Calculations on the point defect Si_Al in CuAl3As2Se2 (P-4m2) (Wyck. 1d, x/a = 0, y/b = 0, z/c = 0.5) with r2SCAN with HSE06 band edges yield a unpaired electrons (charge +1) of 0.00, a unpaired electrons (charge 0) of 1 and a unpaired electrons (charge -1) of 0.00.